We ran hybrid DFT (HSE06) on Tl2PbMo2O8 in No. 166 and found that its calculated energy band gap is 4.34 eV. When the ZrWSi(101) surface in No. 62 is calculated with DFT (r2SCAN), the surface energy is 2.41 J/m2.